First-principles data

Task: estimate the r²SCAN result for Ta₄Zn₃ (P6/mmm).
Answer: electronic density of states at the Fermi level N(E_F) 0.37 per eV per atom

Q: What does r2SCAN+rVV10 give for Y2ScZrSb2 (Immm)?
A: The electronic density of states at the Fermi level N(E_F) is 0.76 per eV per atom.

Q: What does r²SCAN give for Y₂WMoC₃ (Cm)?
A: The electronic density of states at the Fermi level N(E_F) is 0.38 per eV per atom.

Q: What does r²SCAN give for La2Zn4Al3Si (P-4m2)?
A: The electronic density of states at the Fermi level N(E_F) is 0.29 per eV per atom.

Q: What does r²SCAN give for SrMg2Al (Cmcm)?
A: The electronic density of states at the Fermi level N(E_F) is 0.47 per eV per atom.

Q: What does r²SCAN give for CoPdPtAu (P4mm)?
A: The electronic density of states at the Fermi level N(E_F) is 0.54 per eV per atom.

Task: estimate the r²SCAN result for HfFeIr₄Zn₂ (P4/mmm).
Answer: electronic density of states at the Fermi level N(E_F) 0.19 per eV per atom

Q: What does r²SCAN give for Y₃Co₂Au (P4/mmm)?
A: The electronic density of states at the Fermi level N(E_F) is 0.46 per eV per atom.

Task: estimate the r²SCAN result for In2Zr2TiS6 (C2/m).
Answer: electronic density of states at the Fermi level N(E_F) 0.23 per eV per atom

Task: estimate the r2SCAN+rVV10 result for CoSc6Te5 (C2/m).
Answer: electronic density of states at the Fermi level N(E_F) 0.20 per eV per atom

Q: What does r²SCAN give for YHfCo2Zn (Imm2)?
A: The electronic density of states at the Fermi level N(E_F) is 0.54 per eV per atom.

Q: What does r²SCAN give for ScPdAg (Cmcm)?
A: The electronic density of states at the Fermi level N(E_F) is 0.46 per eV per atom.

Task: estimate the r2SCAN+rVV10 result for C₂₈H₁₄I₂N₄S₁₂ (P-1).
Answer: electronic density of states at the Fermi level N(E_F) 0.12 per eV per atom

Q: What does r²SCAN give for Mg₂NiZn₃ (R-3m)?
A: The electronic density of states at the Fermi level N(E_F) is 0.29 per eV per atom.

Q: What does r²SCAN give for SrAu₆Ge₂ (P4/mmm)?
A: The electronic density of states at the Fermi level N(E_F) is 0.28 per eV per atom.

Task: estimate the r²SCAN result for Ti₂Nb₃Zn₃ (Pmmm).
Answer: electronic density of states at the Fermi level N(E_F) 0.65 per eV per atom

Task: estimate the r²SCAN result for CaAuGaAl (Cmc21).
Answer: electronic density of states at the Fermi level N(E_F) 0.26 per eV per atom

Task: estimate the r2SCAN+U result for CaMnRuO₆ (P312).
Answer: electronic density of states at the Fermi level N(E_F) 0.50 per eV per atom

Task: estimate the r²SCAN result for FeNiGaAl (F-43m).
Answer: electronic density of states at the Fermi level N(E_F) 0.44 per eV per atom

Q: What does r²SCAN give for Zr₂MnFe (Fm-3m)?
A: The electronic density of states at the Fermi level N(E_F) is 1.08 per eV per atom.

Task: estimate the r²SCAN result for Hf₆NbZn₅ (Immm).
Answer: electronic density of states at the Fermi level N(E_F) 0.77 per eV per atom

Task: estimate the r²SCAN result for ScPd₂Ga (P6₃/mmc).
Answer: electronic density of states at the Fermi level N(E_F) 0.64 per eV per atom

Task: estimate the r²SCAN result for Pd₈GeBi₂ (Immm).
Answer: electronic density of states at the Fermi level N(E_F) 0.40 per eV per atom

Q: What does r²SCAN give for V₈Cr₂Ir (C2/m)?
A: The electronic density of states at the Fermi level N(E_F) is 0.85 per eV per atom.